Calculated properties

## AuGaS2 (Cc), Ge substituting for Ga, 1 in 8
r2SCAN+D3(BJ)-ATM results
computed HOMO-LUMO energy gap ΔE$_{HL}$: 0.330 eV

## Sn$_{3}$Ge$_{3}$Si (Cm), arsenic-on-tin substitution (site 5 of 6), sublattice concentration 1/18
optB88-vdW results
computed HOMO-LUMO energy gap ΔE$_{HL}$: 0.000 eV

## CoCNO$_{2}$H$_{5}$Cl$_{2}$ (C2/c), neutral nitrogen vacancy, calculated in a cell of 48 atoms
r2SCANh results
computed HOMO-LUMO energy gap ΔE$_{HL}$: 0.587 eV
total magnetic moment per cell: 11 μ_B
maximum atom-resolved spin moment: 2.692 μ_B

## α-diarsenic tritelluride, rhenium-on-tellurium substitution (site 1 of 3), sublattice concentration 1/18
r2SCAN+rVV10 results
computed HOMO-LUMO energy gap ΔE$_{HL}$: 0.000 eV

## Cd$_{7}$S$_{4}$Se$_{3}$ (R3), phosphorus-on-sulfur substitution (site 1 of 2), sublattice concentration 1/8
HSE03 results
computed HOMO-LUMO energy gap ΔE$_{HL}$: 0.000 eV

## ScGa3Al2N6 (P-4m2), neutral Al vacancy, 48-atom cell
DSH results
computed HOMO-LUMO energy gap ΔE$_{HL}$: 1.980 eV
total magnetic moment per cell: 1 μ_B
maximum atom-resolved spin moment: 0.441 μ_B

## LiTaIrAl (F$\bar{4}$3m), neutral iridium vacancy, calculated in a cell of 32 atoms
HSE06 hybrid DFT results
computed HOMO-LUMO energy gap ΔE$_{HL}$: 0.000 eV
total magnetic moment per cell: 1 μ_B
maximum atom-resolved spin moment: 0.095 μ_B